Task: estimate the r²SCAN result for double perovskite La2MgSnO6 (absolute temperature 600 K).
Answer: lattice thermal conductivity within one 100 nm grain (a) 2.0 W/(m K), lattice thermal conductivity within one 100 nm grain (b) 1.8 W/(m K) and lattice thermal conductivity within one 100 nm grain (c) 2.0 W/(m K)

Task: estimate the r²SCAN result for Nd3Si2O8Cl (C2/c) (absolute temperature 600 K).
Answer: lattice thermal conductivity within one 100 nm grain (a) 0.99 W/(m K), lattice thermal conductivity within one 100 nm grain (b) 0.97 W/(m K) and lattice thermal conductivity within one 100 nm grain (c) 1.3 W/(m K)

Task: estimate the r2SCAN+U result for Na2CoGeO4 (Pmn21) (absolute temperature 300 K).
Answer: lattice thermal conductivity within one 100 nm grain (a) 9.2 W/(m K), lattice thermal conductivity within one 100 nm grain (b) 3.8 W/(m K) and lattice thermal conductivity within one 100 nm grain (c) 6.1 W/(m K)

Task: estimate the r2SCAN+rVV10 result for CrSe2 (R3m) (absolute temperature 300 K).
Answer: lattice thermal conductivity within one 100 nm grain (a) 19 W/(m K), lattice thermal conductivity within one 100 nm grain (b) 19 W/(m K) and lattice thermal conductivity within one 100 nm grain (c) 0.98 W/(m K)

Task: estimate the r2SCAN+rVV10 result for CrS2 (R3m) (absolute temperature 300 K).
Answer: lattice thermal conductivity within one 100 nm grain (a) 35 W/(m K), lattice thermal conductivity within one 100 nm grain (b) 35 W/(m K) and lattice thermal conductivity within one 100 nm grain (c) 1.3 W/(m K)

Q: What does r2SCAN+rVV10 give for In5As3Se3 (Pmm2) (absolute temperature 600 K)?
A: The lattice thermal conductivity within one 100 nm grain (a) is 1.6 W/(m K), the lattice thermal conductivity within one 100 nm grain (b) is 0.72 W/(m K) and the lattice thermal conductivity within one 100 nm grain (c) is 0.88 W/(m K).

Q: What does r²SCAN give for CuCdGaS3 (Cm) (absolute temperature 600 K)?
A: The lattice thermal conductivity within one 100 nm grain (a) is 1.5 W/(m K), the lattice thermal conductivity within one 100 nm grain (b) is 2.1 W/(m K) and the lattice thermal conductivity within one 100 nm grain (c) is 1.4 W/(m K).

Q: What does r²SCAN give for PdSiF6 (R-3) (absolute temperature 300 K)?
A: The lattice thermal conductivity within one 100 nm grain (a) is 4.5 W/(m K), the lattice thermal conductivity within one 100 nm grain (b) is 4.5 W/(m K) and the lattice thermal conductivity within one 100 nm grain (c) is 5.5 W/(m K).

Task: estimate the r²SCAN result for SrUO4 (Pbcm) (at 300 K).
Answer: lattice thermal conductivity within one 100 nm grain (a) 1.4 W/(m K), lattice thermal conductivity within one 100 nm grain (b) 2.0 W/(m K) and lattice thermal conductivity within one 100 nm grain (c) 2.3 W/(m K)

Task: estimate the r2SCAN+rVV10 result for RbVP2S7 (C2) (absolute temperature 300 K).
Answer: lattice thermal conductivity within one 100 nm grain (a) 1.2 W/(m K), lattice thermal conductivity within one 100 nm grain (b) 0.68 W/(m K) and lattice thermal conductivity within one 100 nm grain (c) 0.42 W/(m K)

Task: estimate the r²SCAN result for Cu2O (I41/amd) (absolute temperature 300 K).
Answer: lattice thermal conductivity within one 100 nm grain (a) 3.1 W/(m K), lattice thermal conductivity within one 100 nm grain (b) 3.1 W/(m K) and lattice thermal conductivity within one 100 nm grain (c) 0.70 W/(m K)

Task: estimate the r2SCAN+rVV10 result for Sc2Se3 (P21/m) (absolute temperature 300 K).
Answer: lattice thermal conductivity within one 100 nm grain (a) 1.8 W/(m K), lattice thermal conductivity within one 100 nm grain (b) 4.3 W/(m K) and lattice thermal conductivity within one 100 nm grain (c) 1.6 W/(m K)

Task: estimate the r²SCAN result for Pb8Zn(BO3)6 (R-3) (absolute temperature 300 K).
Answer: lattice thermal conductivity within one 100 nm grain (a) 0.73 W/(m K), lattice thermal conductivity within one 100 nm grain (b) 0.73 W/(m K) and lattice thermal conductivity within one 100 nm grain (c) 0.58 W/(m K)

Q: What does r²SCAN give for Dy3WO6(BO3) (P63) (absolute temperature 300 K)?
A: The lattice thermal conductivity within one 100 nm grain (a) is 1.8 W/(m K), the lattice thermal conductivity within one 100 nm grain (b) is 1.8 W/(m K) and the lattice thermal conductivity within one 100 nm grain (c) is 2.5 W/(m K).

Q: What does r2SCAN+rVV10 give for CoNb2S6 (P-1) (absolute temperature 600 K)?
A: The lattice thermal conductivity within one 100 nm grain (a) is 1.0 W/(m K), the lattice thermal conductivity within one 100 nm grain (b) is 7.1 W/(m K) and the lattice thermal conductivity within one 100 nm grain (c) is 3.2 W/(m K).

Task: estimate the r²SCAN result for CdGeO3 perovskite (Pnma) (at 300 K).
Answer: lattice thermal conductivity within one 100 nm grain (a) 4.5 W/(m K), lattice thermal conductivity within one 100 nm grain (b) 4.7 W/(m K) and lattice thermal conductivity within one 100 nm grain (c) 4.5 W/(m K)

Q: What does r2SCAN+rVV10 give for Cu2CdSnTe3Se (Cm) (absolute temperature 300 K)?
A: The lattice thermal conductivity within one 100 nm grain (a) is 2.4 W/(m K), the lattice thermal conductivity within one 100 nm grain (b) is 2.4 W/(m K) and the lattice thermal conductivity within one 100 nm grain (c) is 1.9 W/(m K).

Task: estimate the r²SCAN result for Ga5As3S3 (Pmm2) (absolute temperature 600 K).
Answer: lattice thermal conductivity within one 100 nm grain (a) 5.5 W/(m K), lattice thermal conductivity within one 100 nm grain (b) 2.0 W/(m K) and lattice thermal conductivity within one 100 nm grain (c) 2.9 W/(m K)

Q: What does r²SCAN give for NaYS2 (R-3m) (absolute temperature 600 K)?
A: The lattice thermal conductivity within one 100 nm grain (a) is 2.4 W/(m K), the lattice thermal conductivity within one 100 nm grain (b) is 2.4 W/(m K) and the lattice thermal conductivity within one 100 nm grain (c) is 0.88 W/(m K).

Task: estimate the r²SCAN result for AgB3O5 (Pna21) (absolute temperature 300 K).
Answer: lattice thermal conductivity within one 100 nm grain (a) 1.9 W/(m K), lattice thermal conductivity within one 100 nm grain (b) 1.9 W/(m K) and lattice thermal conductivity within one 100 nm grain (c) 2.4 W/(m K)

Q: What does r²SCAN give for Ba2InO3Br (P4/nmm) (absolute temperature 300 K)?
A: The lattice thermal conductivity within one 100 nm grain (a) is 2.1 W/(m K), the lattice thermal conductivity within one 100 nm grain (b) is 2.1 W/(m K) and the lattice thermal conductivity within one 100 nm grain (c) is 0.62 W/(m K).

Q: What does r2SCAN+U give for MnPtSbO6 (C2/c) (absolute temperature 300 K)?
A: The lattice thermal conductivity within one 100 nm grain (a) is 9.5 W/(m K), the lattice thermal conductivity within one 100 nm grain (b) is 9.5 W/(m K) and the lattice thermal conductivity within one 100 nm grain (c) is 4.7 W/(m K).

Task: estimate the r²SCAN result for Li4SrP2 (R-3m) (absolute temperature 600 K).
Answer: lattice thermal conductivity within one 100 nm grain (a) 1.9 W/(m K), lattice thermal conductivity within one 100 nm grain (b) 1.9 W/(m K) and lattice thermal conductivity within one 100 nm grain (c) 0.99 W/(m K)

Task: estimate the r²SCAN result for GeSi (Pmma) (at 600 K).
Answer: lattice thermal conductivity within one 100 nm grain (a) 17 W/(m K), lattice thermal conductivity within one 100 nm grain (b) 12 W/(m K) and lattice thermal conductivity within one 100 nm grain (c) 9.8 W/(m K)

Q: What does r²SCAN give for beta-PrZnPO (R-3m) (at 600 K)?
A: The lattice thermal conductivity within one 100 nm grain (a) is 3.7 W/(m K), the lattice thermal conductivity within one 100 nm grain (b) is 3.7 W/(m K) and the lattice thermal conductivity within one 100 nm grain (c) is 1.7 W/(m K).

Task: estimate the r2SCAN+rVV10 result for CsGdSiS4 (P212121) (at 300 K).
Answer: lattice thermal conductivity within one 100 nm grain (a) 0.81 W/(m K), lattice thermal conductivity within one 100 nm grain (b) 1.3 W/(m K) and lattice thermal conductivity within one 100 nm grain (c) 0.41 W/(m K)

Q: What does r²SCAN give for La2PtO4 (Cmce) (absolute temperature 600 K)?
A: The lattice thermal conductivity within one 100 nm grain (a) is 1.3 W/(m K), the lattice thermal conductivity within one 100 nm grain (b) is 3.8 W/(m K) and the lattice thermal conductivity within one 100 nm grain (c) is 4.1 W/(m K).

Q: What does r2SCAN+rVV10 give for Cs2Ni3S4 (P63/mmc) (at 600 K)?
A: The lattice thermal conductivity within one 100 nm grain (a) is 1.9 W/(m K), the lattice thermal conductivity within one 100 nm grain (b) is 1.9 W/(m K) and the lattice thermal conductivity within one 100 nm grain (c) is 0.36 W/(m K).

Task: estimate the r2SCAN+U result for InWO4 (Cmmm) (absolute temperature 300 K).
Answer: lattice thermal conductivity within one 100 nm grain (a) 13 W/(m K), lattice thermal conductivity within one 100 nm grain (b) 10 W/(m K) and lattice thermal conductivity within one 100 nm grain (c) 25 W/(m K)

Q: What does r²SCAN give for BeSiAsP (I212121) (absolute temperature 300 K)?
A: The lattice thermal conductivity within one 100 nm grain (a) is 25 W/(m K), the lattice thermal conductivity within one 100 nm grain (b) is 26 W/(m K) and the lattice thermal conductivity within one 100 nm grain (c) is 17 W/(m K).

Q: What does r2SCAN+U give for NiZrF6 (R-3) (absolute temperature 300 K)?
A: The lattice thermal conductivity within one 100 nm grain (a) is 3.0 W/(m K), the lattice thermal conductivity within one 100 nm grain (b) is 3.0 W/(m K) and the lattice thermal conductivity within one 100 nm grain (c) is 4.1 W/(m K).

Task: estimate the r²SCAN result for BeGeAsP (I212121) (absolute temperature 600 K).
Answer: lattice thermal conductivity within one 100 nm grain (a) 8.7 W/(m K), lattice thermal conductivity within one 100 nm grain (b) 8.7 W/(m K) and lattice thermal conductivity within one 100 nm grain (c) 7.4 W/(m K)